Compound  Space group  Theory  Hyperbolic bandwidth [eV]  Average imaginary part of the interband relative permittivity (800–2500 nm)
Sc4CuAg3 intermetallic  P4/mmm  r²SCAN  0.00  18
La8Ag2Zn intermetallic  C2/m  r²SCAN  0.00  52
Mg2Pd2InGa intermetallic  Pmc21  r²SCAN  0.00  43
Ba2MgAg4Zn3  P-4m2  r²SCAN  0.00  38
strontium rhodium copper germanide (Sr2RhCu3Ge4)  P-4m2  r²SCAN  0.00  35
Ba2N  P-3m1  r2SCAN+rVV10  0.24  3.9
La6SSe5  C2/m  r2SCAN+rVV10  0.00  8.4
RbLi2Au2Sb2  R-3m  r2SCAN+rVV10  0.38  9.2